compound	space group	functional	mean linear thermal expansion coefficient at 300 K [10⁻⁶/K]	mean Grüneisen parameter at 300 K	heat capacity at constant pressure at 300 K [J/(mol K)]	entropy at 298.15 K [J/(mol K)]	experimental value
body-centered cubic Ta	-	PET-OMAD-S (machine-learned potential)	7.850	1.826	24.65	43.29	linear thermal expansion coefficient = 6.5 10⁻⁶/K (at STP), Grüneisen parameter = 1.8, heat capacity = 25.3 J/(mol K) (273 to 373 K, mean over range), standard entropy = 41.5 J/(mol K) (298 K)
La2O2Se	P-3m1, no. 164	PBEsol	9.539	1.566	113.35	144.40	-